When a hafnium atom occupying a lanthanum site (HfLa) in a-O60La20Al20 (site average) is calculated with HSE06 hybrid DFT (remark: this method failed its lab check; a learned potential made the glass; only 3 of 6 sites gave a value), the effective correlation energy U for charge state 0 is 0.46 eV.